Computed values

Y3HfAl8 (space group R3m) | r2SCAN | unscreened plasma energy of free electrons 3.06 eV | least unscreened plasma energy over polarisations 2.62 eV | lowest plasmon 14.97 eV | sunlight absorbed by an opaque piece 41 % | daylight through a 10 nm film 14 % | width of hyperbolic range 0.00 eV
Fe(H2PO4)2·2H2O (space group P21/c) | r2SCAN+U+rVV10 | field gradient Vzz (Fe) 19.4 ×10²¹ V/m² | field gradient's asymmetry (Fe) 0.14 | field gradient Vzz (P) 3.19 ×10²¹ V/m² | field gradient's asymmetry (P) 0.93
CdGaON (space group Pca2_1), p-type transport | r2SCAN with spin–orbit coupling (remark: The undoped crystal's own electrons and holes change the coefficient by 10 μV/K or more up to 10¹⁸ per cm³ at 900 K, and the second set's often at heavier doping and lower temperature too. Those values hang on the gap, and on giving electrons and holes the same relaxation time. r2SCAN usually makes a gap too narrow. HSE06 gives these bands a gap of 1.64 eV) | highest power factor over relaxation time (300 K) 12 ×10¹⁰ W/(m K² s) | highest power factor over relaxation time (600 K) 27 ×10¹⁰ W/(m K² s) | highest power factor over relaxation time (900 K) 38 ×10¹⁰ W/(m K² s)
K2Cd2PuTe4 (space group C2/m) | r2SCAN+rVV10 | nearest neighbours (Cd–Te) 2.80 Å | nearest neighbours (Pu–Te) 3.20 Å | nearest neighbours (K–Te) 3.62 Å